NbNi4Pd (F-43m)
functional: r²SCAN
mean Bader basin volume (Nb): 12.8 Å³
mean Bader basin volume (Ni): 11.0 Å³
mean Bader basin volume (Pd): 15.9 Å³

alpha-RhBi₄
functional: r2SCAN+rVV10
mean Bader basin volume (Rh): 19.6 Å³
mean Bader basin volume (Bi): 30.4 Å³